First-principles data

sodium bismuth fluoride (NaBiF4) (space group I41/a) by r2SCAN meta-GGA → magnetic moment per formula unit 0.00 μB
AcOI (space group P4/nmm) by DFT (PBE) → magnetic moment per formula unit 0.00 μB